Calculated properties

Task: estimate the r2SCAN+rVV10 result for PbZrO₄ (space group Cmmm, No. 65).
Answer: total magnetic moment 0.00 μB/formula unit

Task: estimate the DFT (PBE) result for V₈MnAu₂Al (space group Pmmm, No. 47) (remark: another spin order may be lower).
Answer: magnetic moment 4.33 μB/formula unit

Task: estimate the r2SCAN+rVV10 result for Sb3NF6 (space group R3).
Answer: total magnetic moment 0.00 μB per formula unit

Task: estimate the DFT (PBE) result for α-CdCrO₄.
Answer: total spin moment 0.00 μB per formula unit

Task: estimate the revPBE result for SrFe₂As₂ (space group I4/mmm, No. 139) (remark: in its own antiferromagnetic order).
Answer: net moment per formula unit 0.00 μB

Q: What does HISS give for Mg₄Co (space group C2/c, No. 15) (remark: another spin order may be lower)?
A: The magnetic moment per formula unit is 1.72 μB.

Q: What does r2SCAN meta-GGA give for GdPtSi (space group I4₁md, No. 109)?
A: The net moment is 0.00 μB per formula unit.

Task: estimate the rev-vdW-DF2 result for KCa2CuCl6 (space group R3).
Answer: magnetic moment per formula unit 0.00 μB